Calculated properties

## orthorhombic Dy₃Os [Pnma, No. 62], Mössbauer signal from 189Os nuclei
r2SCAN results
isomer shift δ at the Os site referred to the iridium-189 source: -2.31 mm/s